{"compound": "CrKP2Se5S2", "space_group": "C2, no. 5", "method": "r2SCAN+rVV10", "d_NN(P–S) [Å]": 2.02, "d_NN(P–Se) [Å]": 2.18, "d_NN(Cr–S) [Å]": 2.41, "d_NN(K–Se) [Å]": 3.29}